InSiTe3 (P-31m) was studied in AMSET without the carriers' screening of phonons (r²SCAN's bands fitted to HSE06's, with spin-orbit coupling), where its electron mobility at n = 10¹⁹ cm⁻³ and 600 K (AMSET) equals 39 cm²/(V s).